Simulation summary

r2SCAN gives HgAs2O6 (space group P-31m) (remark: without LO-TO splitting) a highest phonon wavenumber at q = 0 (without LO–TO splitting) of 736 cm-1. PBEsol gives NiCoGeSi3 (space group #160) ([0001] axis strained uniaxially by +1.6%) (remark: without LO-TO splitting) a highest phonon wavenumber at q = 0 (without LO–TO splitting) of 360 cm-1. N12 predicts that CoNiP (space group P4/nmm) (remark: without LO-TO splitting) has a highest phonon wavenumber at q = 0 (without LO–TO splitting) of 496 cm-1. SevenNet-0 (machine-learned potential) predicts that PdIr3Sm2Si4 (space group #115) (remark: without LO-TO splitting) has a highest phonon wavenumber at q = 0 (without LO–TO splitting) of 380 cm-1. r2SCAN gives Ba(IO3)2·H2O (space group C2/c) (remark: has imaginary modes; without LO-TO splitting) a highest phonon wavenumber at q = 0 (without LO–TO splitting) of 3584 cm-1. PBEsol gives Pd3Pt (space group #166) (remark: without LO-TO splitting) a highest phonon wavenumber at q = 0 (without LO–TO splitting) of 229 cm-1. r2SCAN gives rhombohedral SrUO4 (remark: without LO-TO splitting) a highest phonon wavenumber at q = 0 (without LO–TO splitting) of 688 cm-1. r2SCAN+rVV10 gives BiAsSeTe2 (space group #166) (at the lattice parameters of BiSbSeTe2) (remark: without LO-TO splitting) a highest phonon wavenumber at q = 0 (without LO–TO splitting) of 186 cm-1. PBEsol predicts that PbCO2Cl (space group C2/m) (+2% biaxial strain in the (010) plane, other dimensions held) (remark: without LO-TO splitting) has a highest phonon wavenumber at q = 0 (without LO–TO splitting) of 1627 cm-1. HSE06 predicts that In2Te5 (space group #87) ((001)-plane biaxial strain: -1.5%) (remark: without LO-TO splitting) has a highest phonon wavenumber at q = 0 (without LO–TO splitting) of 194 cm-1. r2SCAN+D3(BJ) gives 1T-NbSe2 (P = 2 GPa) (remark: without LO-TO splitting) a highest phonon wavenumber at q = 0 (without LO–TO splitting) of 318 cm-1. MACE-MPA-0 (machine-learned potential) predicts that Cd2Ba2P2O (space group #139) (at the lattice parameters of Ba2Sr2P2O) (remark: without LO-TO splitting) has a highest phonon wavenumber at q = 0 (without LO–TO splitting) of 282 cm-1. r2SCAN predicts that RbCsTeF6 (space group #143) ((0001)-plane biaxial strain: -1%) (remark: without LO-TO splitting) has a highest phonon wavenumber at q = 0 (without LO–TO splitting) of 524 cm-1. r2SCAN+D3(BJ) gives NbLaBa2O6 (space group #12) ([010] axis strained uniaxially by +1%) (remark: without LO-TO splitting) a highest phonon wavenumber at q = 0 (without LO–TO splitting) of 768 cm-1. HSE12s+SOC gives AuInSb2 (space group #25) (remark: doubtful: the cells may differ in a second way, such as a distortion that only some of them made, so their differences needn't come from the stated change; without LO-TO splitting) a highest phonon wavenumber at q = 0 (without LO–TO splitting) of 141 cm-1. PET-MAD-S 1.6 (machine-learned potential) predicts that Zn3HgSeTe3 (space group #38) (remark: without LO-TO splitting) has a highest phonon wavenumber at q = 0 (without LO–TO splitting) of 181 cm-1.